Computed values

r²SCAN run on Cu₂Pt₂Fe [C2/m] finished: volume = 13.3 Å³/atom